Computed values

- O3-NaO2Sc, biaxially strained by +1% in the (0001) plane: PBEsol electron effective mass 1.16 mₑ
- trigonal BeCdSSe in P3m1, #156: LDA electron effective mass 0.14 mₑ
- rhombohedral Ca2IP in R-3m, #166, biaxially strained by -1.6% in the (11-20) plane: PBEsol (remark: doubtful) electron effective mass 0.42 mₑ
- double perovskite MnNiO6Tl2: r2SCAN+U electron effective mass 0.30 mₑ
- Ca3NSb in Pm-3m: PBEsol electron effective mass 0.13 mₑ
- spinel Al2HgS4: PBEsol electron effective mass 0.13 mₑ
- InAlN2 in R3m, +3% biaxial strain in the (0001) plane: revPBE+D3(BJ) electron effective mass 0.13 mₑ
- cubic BAs in F-43m, -0.8% biaxial strain in the (111) plane: MS2 electron effective mass 0.30 mₑ
- trigonal Ba3O9SrTa2 in P-3m1, #164, (11-20)-plane biaxial strain: +1.6%, cell clamped out of plane: PBEsol electron effective mass 0.74 mₑ
- tetragonal BLiO2: r2SCAN electron effective mass 0.54 mₑ
- AlBN2 in Pmm2, at 4.5 GPa: GLLB-SC electron effective mass 0.47 mₑ
- rhombohedral STeZn2 in R3m, #160: PBE+U electron effective mass 0.13 mₑ
- w-BN in P6_3mc, #186, strained +0.75% in shear between [11-20] and [0001]: non-SCC DFTB (tight binding) electron effective mass 0.72 mₑ
- 3C-CSi, at 3 gigapascals: GFN1-xTB (tight binding) electron effective mass 0.42 mₑ; vs measured: CSi (zincblende, F-43m) at ambient pressure: electron mass 0.31 m_e
- trigonal AlN2Y in P3m1, #156, biaxially strained by +1% in the (0001) plane: PBEsol electron effective mass 0.24 mₑ
- rock-salt BaTe, uniaxially strained by +1.5% along [110], zero transverse strain: rSCAN (remark: doubtful) electron effective mass 0.38 mₑ
- trigonal AlBNP in P3m1, #156, -0.5% strain applied along the [11-20] axis: PBE (remark: doubtful) electron effective mass 0.27 mₑ
- rhombohedral In2SSe in R3m, #160: r2SCAN+rVV10 electron effective mass 0.16 mₑ
- Cs2AgGeCl5 in C2/m: r2SCAN electron effective mass 0.57 mₑ
- orthorhombic AsCdP in I2_12_12_1, #24: r2SCAN electron effective mass 0.27 mₑ
- BiSbI6 in R3: PBEsol+D3 electron effective mass 0.47 mₑ
- Na4HI3 in Pm-3m: LDA electron effective mass 0.39 mₑ
- AsP in Cmc21: r2SCAN electron effective mass 0.40 mₑ
- trigonal AlGaInP3 in P3m1, #156, +2.4% strain applied along the [0001] axis: PBE electron effective mass 0.12 mₑ
- chalcopyrite AgGaTe2: r2SCAN+rVV10 electron effective mass 0.09 mₑ
- wurtzite OZn in P6_3mc, #186, biaxially strained by -0.75% in the (0001) plane: GLLB-SC electron effective mass 0.24 mₑ; vs measured: unstrained OZn (wurtzite, P63mc): electron mass 0.27 m_e
- hexagonal O2Sn in P6_3mc, #186, nanosheet, 5-layer: rev-vdW-DF2 electron effective mass 0.27 mₑ
- zinc-blende ZnS in F-43m, at 7.5 GPa: PBEsol electron effective mass 0.18 mₑ; vs measured: ZnS (zincblende, F-43m) at ambient pressure: electron mass 0.34 m_e (average mass at zone centre)
- In3GaTe4 in Pm, sheet, 3 layers: r2SCAN+rVV10 electron effective mass 0.17 mₑ
- trigonal CaI2In2Te3 in P3m1, #156: r2SCAN+rVV10 electron effective mass 0.60 mₑ
- Ca4SO3 in Pm-3m: PBE electron effective mass 0.50 mₑ
- tetragonal Al2BP3 in I-4m2, #119, +1% strain applied along the [100] axis: optB86b-vdW electron effective mass 0.34 mₑ